Computed values

Within PBEsol+DMFT, Si2 Ta1 Ti1 W2 (Fmm2) is found to have a Sommerfeld parameter γ of 11.592 mJ/(mol K²).
PdCo3Ni4Ge4 (P3m1) was studied in PBEsol+DMFT, where its Sommerfeld parameter γ equals 26.40 mJ/(mol K²).
Within PBEsol+DMFT, Co2 Pt1 (Cmcm) (-1.2% strain applied along the [100] axis) is found to have a Sommerfeld parameter γ of 51.45 mJ/(mol K²).
Mo1 Pt3 Si5 (P3m1) was studied in PBEsol+DMFT, where its Sommerfeld parameter γ equals 10.692 mJ/(mol K²).